First-principles data

When Ba₄AcIr₃O₁₂ (barium actinium iridium oxide) in C2/m is calculated with DFT (r2SCAN), the Curie–Weiss θ is -27 K. When a freestanding sheet of W₃Mo₂S₅Se₅ in Cm (1L) is calculated with HISS, the electron effective mass is 0.34 m_0.